Calculated properties

According to r2SCAN+rVV10, Ag2CdP2S6 (space group C2/c) has an electrons per atom (filled shells, Ag 4d) of 9.8, a band centre from the valence band top (filled shells, Ag 4d) of -2.93 eV, an electrons per atom (filled shells, Cd 4d) of 10, a band centre from the valence band top (filled shells, Cd 4d) of -7.80 eV, an electrons per atom (filled shells, P 3p) of 2.9 and an electrons per atom (filled shells, S 3p) of 4.7.

At the r²SCAN level, UCo$_{4}$B (space group P6/mmm) shows a plasma frequency of 3.22 eV, a rms Fermi velocity of 2.14 ×10⁵ m/s, a resistivity times mean free path of 12.8 ×10⁻¹⁶ Ω m², a lowest plasma frequency of 2.71 eV, a highest plasma frequency of 4.04 eV and a resistivity times mean free path along best axis of 11.1 ×10⁻¹⁶ Ω m².

At the rVV10 level, ZrSe$_{3}$ (zirconium triselenide) (space group P2$_{1}$/m) (ε$_{biax}$ = -3% in the (001) plane) (remark: without LO-TO splitting) shows a highest zone-center phonon frequency of 267 cm⁻¹. When unstrained ZrSe3 (ZrSe3 type, P21/m) is measured, the highest zone-centre phonon is 302 cm⁻¹ (Ag mode, Se-Se pair stretch, Raman).

At the r²SCAN level, Ac$_{2}$(CN$_{2}$)NI (space group Cmmm) shows a mean electron effective mass of 0.94 electron masses.